Calculated properties

formula  symmetry  case  theory  Ru isomer shift relative to Ru metal [mm/s]  e²qQ for Ru [mm/s]
cubic intermetallic MgNiRuSn  F4̄3m  99Ru Mössbauer effect  r²SCAN  -0.61  0.00